{"formula": "Zr2Ni2Au", "sg": "P4/mbm", "xc": "r²SCAN", "elastic constant C11 [GPa]": 256, "elastic constant C12 [GPa]": 111, "elastic constant C13 [GPa]": 123, "elastic constant C33 [GPa]": 228, "elastic constant C44 [GPa]": 64.0, "elastic constant C66 [GPa]": 80.2}
{"formula": "CuPS4", "sg": "C2/c", "xc": "r²SCAN+rVV10", "energy above the convex hull [meV atom⁻¹]": 51, "cohesion energy [eV atom⁻¹]": 3.53, "theoretical density [g/cc]": 2.56}
{"formula": "Rh6Ga5Al", "sg": "Immm", "xc": "r²SCAN", "worst-axis resistivity scaling figure of merit ρ0 × λ [×10⁻¹⁶ Ω m²]": 15.9}
{"formula": "Dy5NiPb3", "sg": "P63/mcm", "xc": "r²SCAN", "real part of the relative permittivity at 633 nm": 2.4, "ε″(633 nm)": 16}
{"formula": "Pd5ZnAl2", "sg": "I4/mmm", "xc": "r²SCAN", "worst-axis resistivity scaling figure of merit ρ0 × λ [×10⁻¹⁶ Ω m²]": 12.6}
{"formula": "CuCrTeO6", "sg": "P42nm", "xc": "r²SCAN+U", "Te 5p electron count per atom (filled states)": 1.2, "centre of gravity of the occupied Te 5p states with respect to the Fermi energy [eV]": -6.54, "O 2p electron count per atom (filled states)": 5.0, "centre of gravity of the occupied O 2p states with respect to the Fermi energy [eV]": -3.68}
{"formula": "ordered MgIn4.5Ga0.5", "sg": "P4/mmm", "case": "substitutional Cd on the Mg site, 1-in-4 replacement", "xc": "r²SCAN", "electronic density of states near the Fermi level (within about 0.4 eV) [states/eV per atom]": 0.393}
{"formula": "Zr3Ta4", "sg": "I4/mmm", "xc": "r²SCAN", "bulk modulus [GPa]": 131}